formula, symmetry, method, result
VTa4Ge3, I4/mcm, DFT (r2SCAN), DOS at the Fermi level (SOC included) 0.37 per eV per atom
Tl3Dy5, P63/mcm, DFT (r2SCAN), DOS at the Fermi level (SOC included) 1.04 per eV per atom
AlPtMgLa, C2/m, DFT (r2SCAN), DOS at the Fermi level (SOC included) 0.56 per eV per atom; cohesive energy E_c including the spin-orbit interaction 4.43 eV/atom
PtPdLa2P2, P-6m2, DFT (r2SCAN), DOS at the Fermi level (SOC included) 0.24 per eV per atom